Calculated properties

| Formula | Symmetry | Method | Result |
|---|---|---|---|
| orthorhombic Bi$_3$Nb$_{12}$Sb | Pmmm | r2SCAN meta-GGA | smallest niobium–niobium separation d$_{min}$ 2.63 angstrom; d$_{NN}$(Nb–Sb) 2.95 angstrom; d$_{NN}$(Nb–Bi) 2.98 angstrom |
| monoclinic SnCsH | P2$_1$/m | r2SCAN+rVV10 | d$_{NN}$(Sn–H) 1.80 angstrom; d$_{NN}$(Cs–H) 2.95 angstrom |